Calculations on Y2MgIr4Sn3 in P-4m2 with r²SCAN yield a density of 10.7 g/cm³.
With r²SCAN+rVV10, we obtain for monoclinic Hg2Cd2ZnSe5 in C2, no. 5 a density of 6.61 g/cm³, an energy above competing phases of 16 meV/atom and a cohesive energy of 2.48 eV/atom.
Calculations on Ni3Ti-type HfPt3 with r²SCAN yield a density of 19.70 g/cm³, an energy above competing phases of -148 meV/atom, a cohesive energy of 7.00 eV/atom and a states at Fermi level of 0.09 per eV per atom.
Calculations on ZrAgIn in F-43m with r²SCAN yield a density of 7.696 g/cm³, a mean distance to the nearest neighbour of 2.802 Å, a lattice constant a of 6.471 Å and a mean distance from the Ag site to its 8 nearest neighbours of 2.802 Å.